Calculated properties

crystal & space group & theory & result \\
\hline
Zr4AlC2 & Cmcm & r2SCAN meta-GGA & superconducting gap Δ 0.025 meV; superconducting London penetration depth 68 nm; coherence length 2500 nm; renormalized Sommerfeld coefficient γ$_0$(1 + λ$_{ep}$) 9.7 mJ/(K² mol of formula units); total density of states at E$_F$ (spin up + spin down) 0.44 per eV per atom; Drude plasma energy 3.4 eV \\
Pt1 Si1 Sn1 & #166 & r2SCAN meta-GGA & superconducting gap Δ 0.38 meV; relative spread of SC gap values 18 %; superconducting London penetration depth 36 nm; coherence length 340 nm; renormalized Sommerfeld coefficient γ$_0$(1 + λ$_{ep}$) 4.2 mJ/(K² mol of formula units); total density of states at E$_F$ (spin up + spin down) 0.35 per eV per atom \\